Simulation summary

crystal; symmetry; theory; result
C9H7N5; P-1; r²SCAN+rVV10; "elastic constant (C11) 20.7 GPa; elastic constant (C12) 10.9 GPa; elastic constant (C13) 10.6 GPa; elastic constant (C22) 25.1 GPa; elastic constant (C23) 9.9 GPa; elastic constant (C33) 19.7 GPa"
AuAg2Ca8; C2/m; DFT (r2SCAN); "elastic constant (C44) 20.2 GPa; elastic constant (C55) 6.1 GPa; elastic constant (C66) 8.9 GPa; elastic constant (C15) -2.6 GPa; elastic constant (C25) -3.3 GPa; elastic constant (C35) 0.5 GPa"
BaCu4VO(PO4)4; P4212; r²SCAN+U; "elastic constant (C11) 179 GPa; elastic constant (C12) 27.8 GPa; elastic constant (C13) 48.4 GPa; elastic constant (C33) 102 GPa; elastic constant (C44) 24.1 GPa; elastic constant (C66) 52.2 GPa"
C4H6N2O4; P-1; r²SCAN+rVV10; "elastic constant (C45) -1.7 GPa; elastic constant (C46) -6.6 GPa; elastic constant (C56) -1.6 GPa"
ZnCo3F8; C222; r²SCAN+U; "elastic constant (C44) 15.8 GPa; elastic constant (C55) 27.2 GPa; elastic constant (C66) 24.4 GPa"
LaY2ScS6; R3; r²SCAN+rVV10; elastic constant (C15) 4.0 GPa
kotoite-type Ni3B2O6; -; r²SCAN+U; "elastic constant (C44) 59.0 GPa; elastic constant (C55) 88.3 GPa; elastic constant (C66) 81.8 GPa"
FeHfP; P-62m; DFT (r2SCAN); "elastic constant (C11) 304 GPa; elastic constant (C12) 108 GPa; elastic constant (C13) 133 GPa; elastic constant (C33) 312 GPa; elastic constant (C44) 145 GPa"